At the r2SCAN meta-GGA level, rhombohedral RbCeON [R3m] shows an energy above the ground-state hull of 14 meV per atom, an atomization energy per atom of 4.98 eV/atom and a crystallographic density D$_{x}$ of 5.65 g/cc. According to r²SCAN+rVV10, monoclinic Rb$_{2}$MnHf$_{2}$Se$_{6}$ [C2/m] has a hole effective mass along b of 1.6 mₑ, an a-axis hole mass m$_{h}$,a of 2.1 mₑ and a hole effective mass perpendicular to the ab plane of 26 mₑ.